Calculated properties

Sn3P4 [No. 166] / r²SCAN+rVV10 / bare conduction-electron plasma energy E_p 2.48 eV / lowest bare plasma energy over all polarisations 2.42 eV / lowest volume plasmon energy E_p 16.21 eV / solar absorptance of an opaque sample 54 % / luminous transmittance of a 10 nm thick film 24 % / spectral width of the indefinite-permittivity range 0.00 eV
BiRh6Mg5 [No. 65] / r2SCAN meta-GGA / bare conduction-electron plasma energy E_p 5.13 eV / lowest bare plasma energy over all polarisations 5.06 eV / lowest volume plasmon energy E_p 16.70 eV / plasmonic quality factor −ε_1/ε_2 at 633 nm 0.23 / solar absorptance of an opaque sample 40 % / luminous transmittance of a 10 nm thick film 28 %
Y4ZnSe2 [C2/m] / r²SCAN+rVV10 / bare conduction-electron plasma energy E_p 2.79 eV / lowest bare plasma energy over all polarisations 2.20 eV / lowest volume plasmon energy E_p 13.12 eV / plasmonic quality factor −ε_1/ε_2 at 633 nm 0.05 / solar absorptance of an opaque sample 52 % / luminous transmittance of a 10 nm thick film 42 %
Pd4In3Al [P4/mmm] / r2SCAN meta-GGA / bare conduction-electron plasma energy E_p 7.33 eV / lowest bare plasma energy over all polarisations 6.79 eV / lowest volume plasmon energy E_p 12.17 eV / plasmonic quality factor −ε_1/ε_2 at 633 nm 0.66 / solar absorptance of an opaque sample 30 % / luminous transmittance of a 10 nm thick film 46 %
TaNb2In [P4/mmm] / r2SCAN meta-GGA / bare conduction-electron plasma energy E_p 3.62 eV / lowest bare plasma energy over all polarisations 3.21 eV / lowest volume plasmon energy E_p 18.98 eV / plasmonic quality factor −ε_1/ε_2 at 633 nm 0.11 / solar absorptance of an opaque sample 39 % / luminous transmittance of a 10 nm thick film 19 %
SrMg9Au2 [I41/amd] / r2SCAN meta-GGA / bare conduction-electron plasma energy E_p 3.53 eV / lowest bare plasma energy over all polarisations 2.55 eV / lowest volume plasmon energy E_p 9.73 eV / plasmonic quality factor −ε_1/ε_2 at 633 nm 1.2 / solar absorptance of an opaque sample 24 % / luminous transmittance of a 10 nm thick film 27 %
Ga4Ca3Ge2 [No. 189] / r2SCAN meta-GGA / bare conduction-electron plasma energy E_p 4.17 eV / lowest bare plasma energy over all polarisations 3.75 eV / lowest volume plasmon energy E_p 13.28 eV / solar absorptance of an opaque sample 39 % / luminous transmittance of a 10 nm thick film 14 % / spectral width of the indefinite-permittivity range 0.00 eV
Al8Ag4Y [No. 139] / r2SCAN meta-GGA / bare conduction-electron plasma energy E_p 4.56 eV / lowest bare plasma energy over all polarisations 4.44 eV / lowest volume plasmon energy E_p 14.18 eV / plasmonic quality factor −ε_1/ε_2 at 633 nm 0.12 / solar absorptance of an opaque sample 32 % / luminous transmittance of a 10 nm thick film 12 %
Ca2Rh3IrSi4 [P-4m2] / r2SCAN meta-GGA / bare conduction-electron plasma energy E_p 4.30 eV / lowest bare plasma energy over all polarisations 2.57 eV / lowest volume plasmon energy E_p 18.06 eV / plasmonic quality factor −ε_1/ε_2 at 633 nm 0.46 / solar absorptance of an opaque sample 38 % / luminous transmittance of a 10 nm thick film 35 %
AlCu2Y3 [No. 123] / r2SCAN meta-GGA / bare conduction-electron plasma energy E_p 3.58 eV / lowest bare plasma energy over all polarisations 3.10 eV / lowest volume plasmon energy E_p 12.52 eV / plasmonic quality factor −ε_1/ε_2 at 633 nm 0.06 / solar absorptance of an opaque sample 45 % / luminous transmittance of a 10 nm thick film 31 %
dhcp Y [No. 194] / r2SCAN meta-GGA / bare conduction-electron plasma energy E_p 2.40 eV / lowest bare plasma energy over all polarisations 1.80 eV / lowest volume plasmon energy E_p 12.05 eV / plasmonic quality factor −ε_1/ε_2 at 633 nm 0.08 / solar absorptance of an opaque sample 45 % / luminous transmittance of a 10 nm thick film 30 %
SnIn3Ag4Ba2 [No. 115] / r2SCAN meta-GGA / bare conduction-electron plasma energy E_p 4.06 eV / lowest bare plasma energy over all polarisations 1.81 eV / lowest volume plasmon energy E_p 9.56 eV / plasmonic quality factor −ε_1/ε_2 at 633 nm 0.81 / solar absorptance of an opaque sample 34 % / luminous transmittance of a 10 nm thick film 35 %
Rh4Y3Si4 [No. 71] / r2SCAN meta-GGA / bare conduction-electron plasma energy E_p 3.29 eV / lowest bare plasma energy over all polarisations 2.39 eV / lowest volume plasmon energy E_p 17.16 eV / plasmonic quality factor −ε_1/ε_2 at 633 nm 0.41 / solar absorptance of an opaque sample 41 % / luminous transmittance of a 10 nm thick film 36 %
ZnLa2 [No. 63] / r2SCAN meta-GGA / bare conduction-electron plasma energy E_p 3.00 eV / lowest bare plasma energy over all polarisations 2.65 eV / lowest volume plasmon energy E_p 11.24 eV / plasmonic quality factor −ε_1/ε_2 at 633 nm 0.52 / solar absorptance of an opaque sample 34 % / luminous transmittance of a 10 nm thick film 21 %
ZnLa4GeO [No. 63] / r2SCAN meta-GGA / bare conduction-electron plasma energy E_p 2.44 eV / lowest bare plasma energy over all polarisations 2.31 eV / lowest volume plasmon energy E_p 9.09 eV / plasmonic quality factor −ε_1/ε_2 at 633 nm 0.19 / solar absorptance of an opaque sample 47 % / luminous transmittance of a 10 nm thick film 34 %
AgPd2Co [No. 166] / r2SCAN meta-GGA / bare conduction-electron plasma energy E_p 6.44 eV / lowest bare plasma energy over all polarisations 5.77 eV / plasmonic quality factor −ε_1/ε_2 at 633 nm 0.41 / solar absorptance of an opaque sample 32 % / luminous transmittance of a 10 nm thick film 24 % / spectral width of the indefinite-permittivity range 0.00 eV